Computed values

Compound & Space group & Functional & Remark & Phonon free energy F$_{ph}$(50 K) [meV per atom] & Phonon free energy F$_{ph}$(100 K) [meV per atom] & Phonon free energy F$_{ph}$(200 K) [meV per atom] & Phonon free energy F$_{ph}$(298 K) [meV per atom] & Phonon free energy F$_{ph}$(600 K) [meV per atom] & Phonon free energy F$_{ph}$(1000 K) [meV per atom] \\
\hline
Y$_5$AgSe$_8$ & F$\bar{4}$3m & r²SCAN+rVV10 & - & 24 & 18 & -6 & -42 & -195 & -458 \\
PtSn$_3$S$_8$ & R$\bar{3}$m & r²SCAN+rVV10 & - & 41 & 39 & 24 & 0.0 & -115 & -326 \\
Mn$_2$InCr$_3$Se$_8$ & R$\bar{3}$m & r²SCAN & - & 30 & 26 & 7 & -23 & -158 & -397 \\
BaTi$_2$F$_{10}$ & C2/c & r²SCAN & - & 55 & 53 & 40 & 20 & -82 & -274 \\
Cr$_3$B$_4$ & Immm & r²SCAN & - & 89 & 88 & 84 & 74 & 11 & -125 \\
patronite VS4 & C2/c & r²SCAN+rVV10 & - & 50 & 47 & 34 & 12 & -94 & -292 \\
Rb$_4$OBr$_2$ & I4/mmm & r²SCAN+rVV10 & - & 14 & 3 & -34 & -83 & -277 & -594 \\
CuCrP2Se6 & C2 & r²SCAN+rVV10 & At 298 K the displacement of Cu is too large for harmonic theory to hold & 33 & 27 & 4 & -29 & -172 & -421 \\
Ti3O & P312 & r²SCAN & - & 54 & 53 & 45 & 27 & -64 & -243 \\
CuAuF$_6$ & P2$_1$/c & r²SCAN & - & 48 & 45 & 32 & 10 & -98 & -299 \\
Li3VO4 & Pnma & r²SCAN & - & 79 & 78 & 72 & 60 & -12 & -161 \\
NiIrSbO$_6$ & P4$_2$nm & r²SCAN+U & - & 75 & 74 & 67 & 53 & -23 & -178 \\
CsCl-type LaHg & Pm$\bar{3}$m & r²SCAN & - & 8 & -4 & -46 & -100 & -311 & -650 \\
BiIn2SbO8 & Cmmm & r²SCAN & - & 65 & 64 & 54 & 37 & -51 & -224 \\
SrCdOS & P6$_3$mc & r²SCAN & - & 37 & 33 & 15 & -14 & -142 & -372 \\
CsNH$_2$SO$_3$ & P2$_1$/c & r²SCAN & - & 144 & 140 & 128 & 109 & 26 & -131 \\